DFT results

Compound & Space group & System & Theory & Formation energy with Fermi level in mid gap [eV] \\
\hline
Zn2Ge2AsP3 & C2 & Ge vacancy, in the growth that favours it most & r2SCAN with HSE06 band edges & 1.64 \\